First-principles data

crystal  space group  method  worst-axis ρ0λ [×10⁻¹⁶ Ω m²]
Au5PtY6  Immm, No. 71  r²SCAN  14.9
CaPdIn  Pnma  r²SCAN  24.7